Computed values

C6H12Li2O12S2 (P-1) / r2SCAN+rVV10 / isochoric heat capacity (50 K) 61 J/(mol K) / isochoric heat capacity (100 K) 156 J/(mol K) / isochoric heat capacity (200 K) 306 J/(mol K) / isochoric heat capacity (298 K) 411 J/(mol K) / isochoric heat capacity (600 K) 595 J/(mol K) / isochoric heat capacity (1000 K) 697 J/(mol K)
K2Mn3Cl8 (C2/m) / r2SCAN+U+rVV10 / isochoric heat capacity (50 K) 110 J/(mol K) / isochoric heat capacity (100 K) 221 J/(mol K) / isochoric heat capacity (200 K) 290 J/(mol K) / isochoric heat capacity (298 K) 308 J/(mol K) / isochoric heat capacity (600 K) 320 J/(mol K) / isochoric heat capacity (1000 K) 322 J/(mol K)
La2TiS5 (Pnma) / r²SCAN / isochoric heat capacity (50 K) 42.4 J/(mol K) / isochoric heat capacity (100 K) 108.0 J/(mol K) / isochoric heat capacity (200 K) 165.6 J/(mol K) / isochoric heat capacity (298 K) 183.2 J/(mol K) / isochoric heat capacity (600 K) 195.2 J/(mol K) / isochoric heat capacity (1000 K) 197.6 J/(mol K)
CrSO4·3H2O (Cc) / r2SCAN+U / isochoric heat capacity (50 K) 39 J/(mol K) / isochoric heat capacity (100 K) 86 J/(mol K) / isochoric heat capacity (200 K) 147 J/(mol K) / isochoric heat capacity (298 K) 192 J/(mol K) / isochoric heat capacity (600 K) 267 J/(mol K) / isochoric heat capacity (1000 K) 308 J/(mol K)
CuEuO$_6$Te (P$\bar{3}$1c, No. 163) / r²SCAN / isochoric heat capacity (50 K) 26.1 J/(mol K) / isochoric heat capacity (100 K) 67.5 J/(mol K) / isochoric heat capacity (200 K) 132.3 J/(mol K) / isochoric heat capacity (298 K) 169.2 J/(mol K) / isochoric heat capacity (600 K) 207.9 J/(mol K) / isochoric heat capacity (1000 K) 217.8 J/(mol K)
BiZn2ScO6 (R3) / r²SCAN / isochoric heat capacity (50 K) 33 J/(mol K) / isochoric heat capacity (100 K) 86 J/(mol K) / isochoric heat capacity (200 K) 161 J/(mol K) / isochoric heat capacity (298 K) 199 J/(mol K) / isochoric heat capacity (600 K) 234 J/(mol K) / isochoric heat capacity (1000 K) 244 J/(mol K)
F$_5$FeLi$_2$ (C2/c, No. 15) / r2SCAN+U / isochoric heat capacity (50 K) 22.4 J/(mol K) / isochoric heat capacity (100 K) 69.6 J/(mol K) / isochoric heat capacity (200 K) 135.2 J/(mol K) / isochoric heat capacity (298 K) 164.0 J/(mol K) / isochoric heat capacity (600 K) 189.6 J/(mol K) / isochoric heat capacity (1000 K) 196.0 J/(mol K)
NiPt$_3$Si$_4$ (P2$_1$/m, No. 11) / r²SCAN / isochoric heat capacity (50 K) 47.2 J/(mol K) / isochoric heat capacity (100 K) 103.2 J/(mol K) / isochoric heat capacity (200 K) 159.2 J/(mol K) / isochoric heat capacity (298 K) 179.2 J/(mol K) / isochoric heat capacity (600 K) 194.4 J/(mol K) / isochoric heat capacity (1000 K) 197.6 J/(mol K)
TeF4 (P212121) / r2SCAN+rVV10 / isochoric heat capacity (50 K) 29.0 J/(mol K) / isochoric heat capacity (100 K) 57.0 J/(mol K) / isochoric heat capacity (200 K) 89.0 J/(mol K) / isochoric heat capacity (298 K) 104.0 J/(mol K) / isochoric heat capacity (600 K) 118.5 J/(mol K) / isochoric heat capacity (1000 K) 122.5 J/(mol K)
BaF$_6$MnSn (P3, No. 143) / r2SCAN+U / isochoric heat capacity (50 K) 59.4 J/(mol K) / isochoric heat capacity (100 K) 125.1 J/(mol K) / isochoric heat capacity (200 K) 184.5 J/(mol K) / isochoric heat capacity (298 K) 204.3 J/(mol K) / isochoric heat capacity (600 K) 218.7 J/(mol K) / isochoric heat capacity (1000 K) 222.3 J/(mol K)
Mg2Si2AsP3 (C2) / r²SCAN / isochoric heat capacity (50 K) 29.6 J/(mol K) / isochoric heat capacity (100 K) 77.6 J/(mol K) / isochoric heat capacity (200 K) 141.6 J/(mol K) / isochoric heat capacity (298 K) 168.0 J/(mol K) / isochoric heat capacity (600 K) 191.2 J/(mol K) / isochoric heat capacity (1000 K) 196.0 J/(mol K)
LaRuSi$_2$ (P2$_1$/m, No. 11) / r²SCAN / isochoric heat capacity (50 K) 20.0 J/(mol K) / isochoric heat capacity (100 K) 50.4 J/(mol K) / isochoric heat capacity (200 K) 80.0 J/(mol K) / isochoric heat capacity (298 K) 89.6 J/(mol K) / isochoric heat capacity (600 K) 97.2 J/(mol K) / isochoric heat capacity (1000 K) 98.8 J/(mol K)